- CuMg2O3 (001) surface in C2/m, #12, top layer Mg, then O, from the bulk band edges: DFT (r2SCAN) CBM depth below vacuum 2.79 eV
- Ba3Mn2PtO9 (10-14) surface in R-3m, #166, top layer half a layer of Mn2O2, then 2 O, from the bulk band edges: r²SCAN+U CBM depth below vacuum 3.89 eV
- Cu3VTe2Se2 (021) surface in Cmm2, #35, top layer V, then Se, from the bulk band edges: hybrid DFT (HSE06) CBM depth below vacuum 3.01 eV
- Ca2Zr3O8 (31-1) surface in C2/m, #12, top layer O, then O and ZrO, from the bulk band edges: DFT (r2SCAN) CBM depth below vacuum 2.45 eV
- ordered GaSb0.75As0.25 (210) surface in P-43m, #215, top layer half a layer of SbAs, then Ga, from the bulk band edges: r²SCAN+rVV10 CBM depth below vacuum 4.60 eV
- MgAs2 (110) surface in I4122, #98, top layer half a layer of Mg, then 2 As, from the bulk band edges: hybrid DFT (HSE06) CBM depth below vacuum 3.35 eV
- Si5O(PO4)6 (2-1-16) surface in R-3, #148, top layer O (out of 3 O), then 2 O, SiO, 2 O (out of 3 O) and O, from the bulk band edges: hybrid DFT (HSE06) CBM depth below vacuum 3.59 eV
- SrZr4(PO4)6 in R-3, (10-14) surface, ending in O over ZrO, from the bulk band edges: DFT (r2SCAN) CBM depth below vacuum 2.34 eV
- BiSbTe3 in Pmn21, #31, two-dimensional crystal, 2 monolayers: r²SCAN+D3(BJ) CBM depth below vacuum 4.10 eV
- ordered GeSe0.5Te0.5 (010) surface in Cm, #8, 8.1 Å thick: hybrid DFT (HSE06) CBM depth below vacuum 3.95 eV
- Pb3SnS4 (10-10) surface in R-3m, #166, 3.6 Å thick: DFT (PBEsol) CBM depth below vacuum 3.85 eV
- BaCa(O2)2 in P-1, (1-10) surface, ending in O over BaCaO2, from the bulk band edges: DFT (r2SCAN) CBM depth below vacuum 0.73 eV